1. K2IrCl5·H2O [No. 62]: r2SCAN electrons per atom (filled shells, K 3p) 6.0, band centre from the valence band top (filled shells, K 3p) -12.77 eV, electrons per atom (filled shells, Ir 5d) 7.4, band centre from the valence band top (filled shells, Ir 5d) -2.02 eV, electrons per atom (filled shells, O 2p) 4.9, band centre from the valence band top (filled shells, O 2p) -6.63 eV
2. Ag2Al2S3Se [No. 5]: HSE06 calculated band gap 2.92 eV